Calculated properties

Compound; Space group; Theory; Result
RuCuAl3; I4mm, tetragonal; PET-OMat-S (machine-learned potential); "conventional cell volume 138.5 Å³; number of formula units Z 2; volume per atom 13.85 Å³"
low cristobalite (silica); -; Tersoff (force field); "conventional cell volume (12 atoms) 183.6 Å³; volume per atom 15.30 Å³"
ordered InTe0.5S0.5; Fmmm, orthorhombic; PBEsol; "conventional cell volume 888.6 Å³; number of atoms in the cell 32; volume per atom 27.77 Å³"
BaFeSn; P-1, triclinic; r2SCAN; "conventional cell volume 2373 Å³; number of formula units Z 26; volume per atom 30.42 Å³"
Mg2Sn3O8; P4332; r2SCAN; "conventional cell volume 659.9 Å³; number of atoms in the cell 52"
Ga2V3S6; P-3, trigonal; r2SCAN+rVV10; "conventional cell volume (11 atoms) 187.3 Å³; volume per atom 17.03 Å³"
cubic PbTiO3; Pm-3m; r2SCAN; "conventional cell volume 61.18 Å³; number of formula units Z 1; volume per atom 12.24 Å³"
Ti3VO8; Cmmm; PBEsol; "conventional cell volume 244.5 Å³; number of formula units Z 2"
PoAlGaS4; I-4, tetragonal; TM; "conventional cell volume (14 atoms) 318.6 Å³; volume per atom 22.76 Å³"
LiLuS2; I41/amd, tetragonal; HSE06; "conventional cell volume 314.5 Å³; number of atoms in the cell 16"
cubic BaTiO3; Pm-3m; PBE; "conventional cell volume 65.42 Å³; number of atoms in the cell 5"
Ag2AlGaSe4; I-4, tetragonal; PBEsol; "conventional cell volume 387.0 Å³; number of formula units Z 2"
CsKGeO3; C2/m, monoclinic; r2SCAN; conventional cell volume (Z = 4) 470.4 Å³
Sc2CuN; I4mm, tetragonal; r2SCAN; "conventional cell volume (40 atoms) 564.8 Å³; volume per atom 14.12 Å³"
Si3C; R3m, rhombohedral; r2SCAN; conventional cell volume (hexagonal axes, 12 atoms) 176.4 Å³
Nb2SiO7; C2, monoclinic; r2SCAN+rVV10; conventional cell volume (Z = 2) 240.4 Å³